According to revTPSS, S$_{4}$Sc$_{6}$Se$_{3}$ (R3) has a cell volume (hexagonal axes) of 769.1 Å³ and a number of formula units Z of 3.
According to rigid-ion Morse (force field), MgO$_{2}$Sr (P4/nmm) has a cell volume of 112.9 Å³, a number of atoms in the cell of 8 and a volume per atom of 14.12 Å³.
At the PBEsol level, fluorite-type NiSi$_{2}$ shows a unit cell volume of 156.6 Å³, a number of formula units Z of 4 and a volume per atom of 13.05 Å³.
At the r2SCAN+U level, Fe$_{4}$MgNiO$_{8}$ (C2/m) shows a unit cell volume of 292.9 Å³ and a number of atoms in the cell of 28.
According to PBEsol, Ga$_{5}$P$_{4}$Sb (R3m) has a unit cell volume (hexagonal axes) of 649.2 Å³, a number of formula units Z of 3 and a volume per atom of 21.64 Å³.
According to r2SCAN, Co$_{3}$Fe$_{2}$Ga (P$\bar{3}$m1) has a unit cell volume (Z = 1) of 68.46 Å³ and a volume per atom of 11.41 Å³.
At the rev-vdW-DF2 level, Ti2S2SeTe (P3m1) shows a unit cell volume of 129.5 Å³ and a number of formula units Z of 1.
At the r2SCAN+rVV10 level, orthorhombic CMo$_{2}$ shows a cell volume V (Z = 4) of 148.1 Å³.
According to rev-vdW-DF2, I$_{2}$Te$_{2}$Th (C2/m) has a cell volume (Z = 4) of 790.2 Å³.
At the PBEsol level, O$_{17}$V$_{9}$ (P$\bar{1}$) shows a cell volume V (52 atoms) of 506.4 Å³.
According to r2SCAN, Co$_{2}$Mg$_{3}$NiPt$_{6}$ (C2/m) has a volume of the conventional unit cell (Z = 2) of 343.1 Å³ and a volume per atom of 14.30 Å³.
At the AM05 level, NiO$_{3}$P (R3m) shows a volume of the conventional unit cell (hexagonal axes) of 170.9 Å³, a number of formula units Z of 3 and a volume per atom of 11.39 Å³.
According to r2SCAN, UCuC2 (P4/nmm) (remark: doubtful) has a unit cell volume (8 atoms) of 92.51 Å³.
According to MACE-MPA-0 (machine-learned potential), KCaAs (P4/nmm) has a volume of the conventional unit cell of 198.1 Å³, a number of atoms in the cell of 6 and a volume per atom of 33.02 Å³.
According to EAM (force field), fluorite-type PtAl2 (Fm-3m) has a unit cell volume (12 atoms) of 202.7 Å³.
At the r2SCAN level, PYZr (Pnma) shows a unit cell volume of 255.5 Å³ and a number of formula units Z of 4.
According to vdW-DF2, Tl2CdCl4 (I4/mmm) has a cell volume (Z = 2) of 473.9 Å³.
According to PBEsol, AuGaS$_{3}$ (Cc) has a unit cell volume of 393.8 Å³, a number of formula units Z of 4 and a volume per atom of 19.69 Å³.
According to PBEsol, Rh$_{2}$Ta (Cmmm) has a volume of the conventional unit cell of 176.2 Å³ and a number of formula units Z of 4.
According to r2SCAN, C (R$\bar{3}$) has a unit cell volume (hexagonal axes) of 135.3 Å³ and a number of atoms in the cell of 24.
According to LAK, Bi2Ga4O9 (Pbam) has a unit cell volume (Z = 2) of 404.1 Å³.
According to RPBE, GePt$_{4}$Si$_{3}$ (Pm) has a volume of the conventional unit cell of 129.1 Å³ and a number of formula units Z of 1.
At the PBE+U level, Ag$_{4}$Cr$_{3}$FeO$_{8}$ (R$\bar{3}$m) shows a unit cell volume (hexagonal axes, Z = 3) of 567.4 Å³.
According to r2SCAN+rVV10, Se$_{2}$SnSr (Pm) has a unit cell volume of 117.6 Å³ and a number of formula units Z of 1.